Calculations on SrAs2Se2S2 in P1 with AM05 yield a conduction-band effective mass of 0.31 mₑ.

With r2SCAN, we obtain for TlBSe3 in Cc a highest transverse thin-film piezoelectric coefficient e31,f of 0.70 C/m² and an energy-harvesting figure of merit FOM_max of 2.1 GPa.